Task: estimate the r2SCAN+rVV10 result for Cs3Ac3PaS8 (R-3m, #166).
Answer: magnetization 0.022 T

Q: What does r2SCAN give for Sc2PtP (Amm2, #38)?
A: The ε″ (interband, 0.5 eV) is 12, the ε″ (interband, 0.75 eV) is 21, the ε″ (interband, 1 eV) is 13, the ε″ (interband, 1.25 eV) is 14, the ε″ (interband, 1.5 eV) is 16 and the ε″ (interband, 2 eV) is 15.

Q: What does HSE06 give for PuHCl3 (P-1, #2)?
A: The calculated minimum direct band gap is 3.23 eV.

Task: estimate the r2SCAN+U shifted to the HSE06 gap result for KCeMnWO6 (R3m).
Answer: real part of the refractive index at 589 nm with the electric field perpendicular to c 2.20 and RI at 589 nm (along c) 2.25

Task: estimate the r2SCAN result for a (100) slab of Mg2InGa2 (P4/mbm, #127) (a half-occupied layer of In termination above Ga).
Answer: specific surface energy 0.61 J m-2

Q: What does r2SCAN+SOC give for Sc2ZrTiO (P4/mmm, #123)?
A: The m_orb(Zr) for M ∥ a is -0.007 μB.

Q: What does Boltzmann equation in PET-MAD, on a structure that the potential relaxed and DFT didn't give for LaLuSc2O6 (Pmn2_1, #31) (temperature: 300)?
A: The κ_lat (a axis, 300 K, MLIP-BTE) is 3.72 W/mK, the b-axis lattice thermal conductivity at 300 K (machine-learned interatomic potential, phonon BTE) is 3.15 W/mK and the κ_ph ∥ c (300 K, BTE, ML potential) is 4.83 W/mK.

Task: estimate the r2SCAN shifted to the HSE06 gap result for Ca3GaN3 (P2_1/c, #14).
Answer: direct absorption edge (α = 1 μm⁻¹) 3.43 eV, calculated energy difference ΔE (absorption onset minus band gap) 0.07 eV, direct absorption edge (α = 10 μm⁻¹) 4.05 eV, linear absorption coefficient (direct transitions, 589 nm) 0.00 per μm and η_max of an ideal 0.5 μm thick solar cell (direct transitions only) 1.5 %

Task: estimate the Boltzmann equation in r2SCAN result for Na2AuP (Cmcm).
Answer: off-diagonal share of the lattice thermal conductivity at 300 K from r2SCAN Boltzmann transport 13.58 %, κ_L anisotropy (max/min) at 300 K from the r²SCAN phonon BTE 1.19, lowest directional κ_L at 300 K (r2SCAN, phonon BTE) 1.18 W/mK, average phonon broadening relative to mode frequency at 300 K from the BTE with the r2SCAN functional 5.67 % and r2SCAN BTE lattice thermal conductivity at 300 K, averaged over x, y and z 1.32 W/mK

Q: What does r2SCAN+rVV10 give for C11H10O2 (P-1, #2)?
A: The E_hull is 159 meV atom⁻¹, the atomization energy per atom is 5.15 eV/atom and the density ρ is 1.40 g/cm³.

Q: What does r2SCAN give for Ba3RuP3 (P-1, #2)?
A: The cell volume per atom is 27.7 Å³ per atom.

Q: What does r2SCAN, an upper bound give for ordered Mg0.2Zn0.8S (P3m1, #156)?
A: The polar well depth is 154.1 meV atom⁻¹ and the polarization switching barrier is 154.1 meV atom⁻¹.

Q: What does r2SCAN+rVV10 give for Ge3C2 (I-4m2) (at 4 GPa)?
A: The DOS near E_F (about ±0.2 eV) is 0.293 states/eV per atom.

Task: estimate the r2SCAN with HSE06 band edges result for Cl on O's site in rutile GeO2 (P42/mnm) (in the growth that favours it most) (remark: further charges may be stable).
Answer: charge-state 0 formation energy (E_F at the VB maximum) 4.94 eV

Q: What does r2SCAN give for CuCrS2 (R3m)?
A: The electron effective mass m* is 2.40 mₑ.

Task: estimate the r2SCAN result for Mo21Ni56Si23 metallic glass (remark: a learned potential made the glass).
Answer: density ρ 8.27 g/cm³